First-principles data

Compound  Symmetry  Functional  Result
SrZnBe2F8 (strontium zinc beryllium fluoride)  No. 12  DFT-r2SCAN  main component Vzz of the EFG tensor at Sr -9.02 ×10²¹ V/m²; (Vxx − Vyy)/Vzz at the Sr site 0.22; magnitude of e²qQ/h at the Sr site 66.6 MHz; frequency of the uppermost Sr NQR line 11.1 MHz; main component Vzz of the EFG tensor at Zn -5.31 ×10²¹ V/m²; (Vxx − Vyy)/Vzz at the Zn site 0.42
Fe-Ni-Cu compound FeNi2Cu  No. 139  DFT-r2SCAN  main component Vzz of the EFG tensor at Fe -0.68 ×10²¹ V/m²; (Vxx − Vyy)/Vzz at the Fe site 0.00; main component Vzz of the EFG tensor at Ni -0.67 ×10²¹ V/m²; (Vxx − Vyy)/Vzz at the Ni site 0.00; magnitude of e²qQ/h at the Ni site 2.61 MHz; frequency of the uppermost Ni NQR line 1.31 MHz